r²SCAN+U+rVV10 predicts that monoclinic CoAl2Cl8 (C2/c) has a T_N of 0.54 K, a magnetic transition temperature from mean-field theory (MFT) of 1.0 K and a Θ_CW of -1.3 K.
LDA predicts that rhombohedral Sc2CF2 (R-3m) (remark: doubtful) has a hole effective mass m_h* harmonically averaged over directions of 1.060 m_e.
r²SCAN predicts that hexagonal Y3Mg3CuZn2 (P-62m) has a ħω_ph at 50% of cumulative ρ(77 K) of 11 meV.
GGA-PBEsol predicts that tetragonal BaAu2InSn (I-4m2) has a lowest optical-branch frequency at the BZ center (negative for an imaginary mode) of 49.85 1/cm, a ρ_ab (phonon-limited, 300 K) of 17.97 μΩ-cm, a phonon contribution to the c-axis resistivity at 300 K of 43.70 μΩ-cm, an EPC constant λ of 0.478 and an electron mean free path at 300 K of 7.154 nm.
r²SCAN+U gives triclinic NiFe3V2(PO4)6 (P1) an avg. Bader charge (Ni) of 1.46 e, an avg. Bader charge (Fe) of 2.04 e, an avg. Bader charge (V) of 2.18 e, an avg. Bader charge (P) of 3.89 e and an avg. Bader charge (O) of -1.47 e.
r²SCAN predicts that the 193Ir Mössbauer spectrum of rhombohedral BaIrF6 (R-3) has an isomer shift at Ir nuclei with respect to a metallic Ir absorber of -1.65 mm/s.
r²SCAN+rVV10 with HSE06 band edges predicts that I4/mmm Bi2O2Te(101) on P2/c LuTaO4(010) has a valence-band edge of Bi2O2Te above that of LuTaO4 of 4.45 eV.
r²SCAN gives rhombohedral SrZr(BO3)2 (R-3) a V_zz(Sr) of -1.85 ×10²¹ V/m², a strontium electric field gradient (EFG) asymmetry parameter of 0.00, a magnitude of e²qQ/h at the Sr site of 13.6 MHz, a frequency of the uppermost Sr NQR line of 2.27 MHz, a V_zz(Zr) of -2.13 ×10²¹ V/m² and a zirconium electric field gradient (EFG) asymmetry parameter of 0.00.
HSE06 predicts that Th3Os2Ga2 (Immm) has a calculated band-gap energy of 0.00 eV.
r²SCAN gives NbCoNiZn (F-43m) a μ_0M_s of 0.45 T and a spin polarisation at the Fermi level of 92 %.
r²SCAN+U+rVV10 predicts that monoclinic CoSb2F8 (C2/m) has an electron occupation of the 3d subshell per cobalt atom of 7.1, a normalized first moment of the occupied Co 3d projected density of states about the VBM of -2.29 eV, an electron occupation of the 5s subshell per antimony atom of 1.7, a normalized first moment of the occupied Sb 5s projected density of states about the VBM of -5.69 eV, an electron occupation of the 5p subshell per antimony atom of 1.2 and a normalized first moment of the occupied Sb 5p projected density of states about the VBM of -4.21 eV.
r²SCAN+rVV10 predicts that Hf2Se3S3 (Pm) has a bulk modulus B_0 of 39 GPa.
r²SCAN+rVV10 gives a random alloy of W0.75Pt0.25Se2 (P63/mmc) (remark: The cell didn't keep the structure that is given, since its atoms lie 0.35 Å (rms) from their sites, so its values are those of a distorted form) a mixing energy per atom (ΔE_mix) of 32.5 meV atom⁻¹, a regular-solution interaction parameter of 0.520 eV per shared site, a net spin magnetization of 0.00 μB per atom, a ρ of 8.76 g/cc and a V/V_Vegard − 1 of 4.7 %.
r²SCAN+rVV10 predicts that triclinic C24H34N2O2Si2 (P-1) has a m* of holes at 2° from the a-axis of 17 m_e.
WC gives tetragonal BaZrO3 (I4/mcm) (+4.5% shear strain between [100] and [001]) an electron band mass of 0.49 m_e.
r²SCAN predicts that Ca4AuCu (I422) (+2% biaxial strain in the (001) plane) has a lattice parameter a of 7.375 Å, a cell parameter along the c axis of 6.561 Å, a ρ of 3.916 g/cc, a mean distance to the closest neighbouring atom of 3.166 Å, a minimum first-shell distance around Cu of 3.166 Å and a maximum distance from Cu to its first-shell neighbors of 3.281 Å.
r²SCAN + spin-orbit coupling gives monoclinic NiRh6Zn (C2/m) a μ_orb of Ni (spins ∥ b) of 0.053 Bohr magnetons.
r²SCAN gives monoclinic HgHfGeO5 (C2/c) an electron band mass of 0.47 m_e.
PET-MAD-S 1.6 (machine-learned potential) predicts that Au2CaSiS4 (Pmn21) (remark: without LO-TO splitting) has a highest phonon wavenumber at q = 0 (without LO–TO splitting) of 537 1/cm.
r²SCAN predicts that Mo4Al (I4/m) has a maximum ρλ over the transport axes of 14.1 ×10⁻¹⁶ Ω m².
r²SCAN predicts that monoclinic ordered Sr0.2Ca0.8O (C2/m) has a ρ of 3.77 g/cc, an energy relative to competing phases of 20 meV atom⁻¹ and a cohesive energy E_c of 5.58 eV per atom.
r²SCAN+rVV10 gives monoclinic Rb2Sc2PaSe6 (C2/m) a magnitude of e²qQ/h at the Sc site of 0.938 MHz and a frequency of the uppermost Sc NQR line of 0.197 MHz.
HSE06 gives orthorhombic Mn2(HPO3)F2 (Pnma) a calculated band-gap energy of 5.88 eV.
a dielectric-dependent hybrid + spin-orbit coupling predicts that the Ca0.5Pb0.5TiO3–KTaO3 heterointerface on SrTiO3(001) has a valence-band edge of Ca0.5Pb0.5TiO3 above that of KTaO3 of 1.634 eV, a calculated energy gap of Ca0.5Pb0.5TiO3 of 2.259 eV and a calculated energy gap of KTaO3 of 3.854 eV.
HSE06 gives the (V(Ge)–C(Ge)) defect complex in Ge (remark: shallow levels aren't counted) a highest stable charge state of 0 e and a lowest stable q of -3 e.
r²SCAN+rVV10 with HSE06 band edges gives a V(Cl) center in monoclinic C14H14Cl2N4Zn (P21) (site 2a at 0.08 0.18 0.37) an unpaired-electron count n_unp at a net charge of +1 of 0.00, an unpaired-electron count n_unp at a net charge of 0 of 1 and an unpaired-electron count n_unp at a net charge of -1 of 0.00.
r²SCAN predicts that tetragonal La8Si5Sb (I-4) has a ħω_p (intraband, unscreened) of 1.33 eV, a smallest principal value of unscreened ħω_p of 1.08 eV, an energy of the lowest-lying plasmon of 13.03 eV, a solar absorptance at zero transmittance of 53 %, a luminous transmittance T_lum for a 10 nm thin film of 31 % and a width of the hyperbolic frequency range of 0.00 eV.
r²SCAN predicts that orthorhombic Ba3Pt3Zn (Cmcm) has a formation energy per atom of -0.77 eV per atom.
r²SCAN+rVV10 predicts that tetragonal MgGa2Te4 (I-42m) has an E_hull of 19 meV atom⁻¹, a cohesive energy E_c of 3.11 eV per atom, a ρ of 5.05 g/cc and a DFT+SOC formation energy of -0.546 eV per atom.
r²SCAN+rVV10 predicts that Au (111)/PtCoO2 (0001) has a work of separation (WoS) of 3.89 J/m², a closest atomic contact across the interface of 2.83 Å and a ΔΦ (Au relative to PtCoO2) of 0.13 eV.
r²SCAN predicts that orthorhombic NiPt6Al (Fmmm) has a total magnetic moment per atom of 0.25 μB per atom.
r²SCAN+rVV10 predicts that monoclinic C17H17N3O (P21) has an electron occupation of the 2p subshell per nitrogen atom of 3.1 and a normalized first moment of the occupied N 2p projected density of states about the VBM of -4.19 eV.